Computed values

Crystal & Space group & Functional & Remark & Bulk over shear modulus & Longitudinal sound speed [km/s] & Transverse sound speed [km/s] & Mean sound speed [km/s] & Debye temperature [K] & Minimum lattice thermal conductivity [W/(m K)] \\
\hline
scheelite-type potassium pertechnetate & - & r²SCAN & - & 1.91 & 3.59 & 1.99 & 2.22 & 258 & 0.64 \\
ordered Mo$_2$Ga$_{0.5}$Al$_{0.5}$C & P$\bar{6}$m2 & r²SCAN & metallic, and in good metals electrons carry most of the heat & 1.77 & 6.70 & 3.80 & 4.23 & 532 & 1.4 \\
ScGe & Cmcm & r²SCAN & metallic, and in good metals electrons carry most of the heat & 1.50 & 5.93 & 3.52 & 3.90 & 434 & 1.0 \\
HgAg$_2$SiTe$_2$Se$_2$ & C2 & r2SCAN+rVV10 & - & 2.90 & 2.80 & 1.36 & 1.53 & 151 & 0.34 \\
Pt₃SmB & P4mm & r²SCAN & metallic, and in good metals electrons carry most of the heat & 2.90 & 4.26 & 2.07 & 2.33 & 274 & 0.73 \\
Pt$_2$ScSi & Cmcm & r²SCAN & metallic, and in good metals electrons carry most of the heat & 2.42 & 4.92 & 2.54 & 2.84 & 337 & 0.88 \\
Sc2Ti2O5S2 & I4/mmm & r²SCAN & - & 2.36 & 8.20 & 4.26 & 4.77 & 594 & 1.6 \\
Sn$_6$Mn$_6$Ho & P6/mmm & r²SCAN & metallic, and in good metals electrons carry most of the heat & 1.30 & 4.05 & 2.49 & 2.75 & 306 & 0.70 \\
Ca2Mg3Au2Ga & Cm & r²SCAN & metallic, and in good metals electrons carry most of the heat & 2.47 & 3.71 & 1.90 & 2.13 & 224 & 0.52 \\
RuSrN$_3$ & P2/m & r²SCAN & metallic, and in good metals electrons carry most of the heat & 2.27 & 4.99 & 2.63 & 2.94 & 358 & 0.95 \\
niobium oxynitride & C2/m & r²SCAN & - & 2.66 & 6.78 & 3.39 & 3.80 & 477 & 1.3 \\
Nb$_2$LaBa$_3$O$_9$ & P$\bar{3}$m1 & r²SCAN & metallic, and in good metals electrons carry most of the heat & 2.09 & 5.80 & 3.13 & 3.50 & 417 & 1.1 \\
HfNaRbF$_6$ & P$\bar{3}$1c & r²SCAN & - & 2.36 & 2.98 & 1.55 & 1.74 & 194 & 0.48 \\
MgCaGe & P4/nmm & r²SCAN & - & 1.28 & 5.64 & 3.49 & 3.85 & 399 & 0.85 \\
Co$_2$FeV & P4/mmm & r²SCAN & metallic, and in good metals electrons carry most of the heat & 2.06 & 6.18 & 3.36 & 3.74 & 497 & 1.4 \\
SnGeOF2 & C2/m & r2SCAN+rVV10 & - & 1.48 & 2.91 & 1.73 & 1.92 & 222 & 0.54 \\
Ag$_4$Mg$_3$ & I4/mmm & r²SCAN & metallic, and in good metals electrons carry most of the heat & 2.68 & 4.08 & 2.04 & 2.29 & 260 & 0.66 \\
BaRhPt2Ga4 & R-3m & r²SCAN & metallic, and in good metals electrons carry most of the heat & 2.48 & 3.73 & 1.91 & 2.14 & 238 & 0.59 \\
CdC$_2$O$_4$·3H$_2$O & P$\bar{1}$ & r2SCAN+rVV10 & - & 2.49 & 4.16 & 2.13 & 2.38 & 337 & 1.1 \\
Cs4TlBr5 & I4 & r2SCAN+rVV10 & - & 2.64 & 2.24 & 1.13 & 1.26 & 106 & 0.20 \\
CaGaAs & Pnma & r²SCAN & metallic, and in good metals electrons carry most of the heat & 1.77 & 4.53 & 2.57 & 2.86 & 298 & 0.66 \\
Mg3IrO6 & R-3 & r²SCAN & - & 2.08 & 6.54 & 3.54 & 3.95 & 532 & 1.5 \\
VRbOF$_3$ & Pbam & r2SCAN+U & - & 1.89 & 4.08 & 2.27 & 2.53 & 299 & 0.75 \\
AuSeBr & Pnma & r2SCAN+rVV10 & - & 2.49 & 2.50 & 1.28 & 1.43 & 144 & 0.32 \\